Calculated properties

Task: estimate the r²SCAN+D3(BJ) result for carbon oxysulfide (R3m).
Answer: unit cell volume (hexagonal axes) 187.4 Å³ and number of atoms in the cell 9

Q: What does GGA-PBEsol give for CoAlSi (P4/nmm)?
A: The unit cell volume (6 atoms) is 78.12 Å³.

Q: What does r²SCAN+rVV10 give for Cs2Sn3I8 (C2/m)?
A: The unit cell volume is 1282 Å³ and the number of formula units Z is 2.

Q: What does HSE give for LaAg2GaSe4 (I222)?
A: The unit cell volume is 396.5 Å³, the number of atoms in the cell is 16 and the volume per atom is 24.78 Å³.

Q: What does r²SCAN+D3 give for bismuth telluride iodide (P3m1)?
A: The unit cell volume is 115.8 Å³ and the number of atoms in the cell is 3.

Q: What does r²SCAN give for TiV2Mo (Fm-3m)?
A: The unit cell volume is 234.5 Å³ and the number of atoms in the cell is 16.

Task: estimate the r²SCAN+D3(BJ) result for Cd2SnS2Te (P3m1).
Answer: unit cell volume (6 atoms) 186.1 Å³

Task: estimate the r²SCAN+D3(BJ) result for VSeS (Pm).
Answer: unit cell volume 225.5 Å³ and number of formula units Z 4

Q: What does r²SCAN give for copper zinc tin sulfide (I-4)?
A: The unit cell volume is 317.2 Å³, the number of formula units Z is 2 and the volume per atom is 19.82 Å³.

Q: What does GFN1-xTB (tight binding) give for Al4P2AsSb (Pmm2)?
A: The unit cell volume is 177.6 Å³ and the number of formula units Z is 1.

Q: What does r²SCAN give for La2Ni2In (P4/mbm)?
A: The unit cell volume (10 atoms) is 225.5 Å³.

Q: What does HSE give for SrSnS2 (P2_1/m)?
A: The unit cell volume is 213.0 Å³ and the number of formula units Z is 2.

Q: What does GGA-PBEsol give for In2GaAlN4 (Pm)?
A: The unit cell volume is 104.2 Å³, the number of formula units Z is 1 and the volume per atom is 13.02 Å³.

Q: What does r²SCAN give for Li4CuZnO4 (Pmm2)?
A: The unit cell volume (Z = 2) is 190.0 Å³ and the volume per atom is 9.500 Å³.

Q: What does r²SCAN give for triclinic bismuth niobate?
A: The unit cell volume (Z = 4) is 330.0 Å³.

Task: estimate the rev-vdW-DF2 result for ZnGe2ZrO5 (P3m1).
Answer: unit cell volume (9 atoms) 136.4 Å³

Q: What does PET-OMat-S (machine-learned potential) give for Pd2AuCu3 (P4/mmm)?
A: The unit cell volume (Z = 1) is 84.05 Å³.

Task: estimate the r²SCAN result for MoCu6 (P-1).
Answer: unit cell volume (77 atoms) 937.1 Å³ and volume per atom 12.17 Å³

Task: estimate the GGA-PBEsol result for Mg3HgZn4Te8 (P3m1).
Answer: unit cell volume 491.6 Å³, number of formula units Z 1 and volume per atom 30.72 Å³

Q: What does r²SCAN+rVV10 give for Ga2CrS4 (P-1)?
A: The unit cell volume (Z = 1) is 140.8 Å³.

Task: estimate the SevenNet-0 (machine-learned potential) result for TiFeIrIn (F-43m).
Answer: unit cell volume (16 atoms) 244.9 Å³ and volume per atom 15.31 Å³

Q: What does GGA-PBEsol give for Ag (Fm-3m)?
A: The unit cell volume is 66.63 Å³ and the number of atoms in the cell is 4.

Q: What does r²SCAN give for TaAl (Pm-3m)?
A: The unit cell volume is 33.01 Å³ and the number of atoms in the cell is 2.

Q: What does GGA-PBEsol give for TiNbGa2 (Pmmm)?
A: The unit cell volume (4 atoms) is 62.16 Å³.

Q: What does GGA-PBEsol give for Heusler Co2FeGa?
A: The unit cell volume (Z = 4) is 179.0 Å³ and the volume per atom is 11.19 Å³.

Q: What does SevenNet-0 (machine-learned potential) give for ordered K0.5Na0.5GaO2 (P-1)?
A: The unit cell volume is 284.3 Å³ and the number of atoms in the cell is 24.

Q: What does GGA-PBEsol give for In3GaP4 (Pmmm)?
A: The unit cell volume is 159.5 Å³, the number of formula units Z is 1 and the volume per atom is 19.93 Å³.

Task: estimate the r²SCAN+rVV10 result for La4SnAsS2 (P2/m).
Answer: unit cell volume 231.2 Å³ and number of formula units Z 1

Q: What does r²SCAN give for TaMoNbWN4 (Pmm2)?
A: The unit cell volume (8 atoms) is 84.01 Å³.

Task: estimate the r²SCAN+rVV10 result for BaSrSi4 (Pnma).
Answer: unit cell volume 649.7 Å³ and number of formula units Z 4

Q: What does GGA-PBEsol give for Nb3Ta2Mo2 (R-3m)?
A: The unit cell volume (hexagonal axes, Z = 3) is 352.9 Å³.

Task: estimate the MACE-MPA-0 (machine-learned potential) result for FePtNi2 (Pm).
Answer: unit cell volume (Z = 3) 150.6 Å³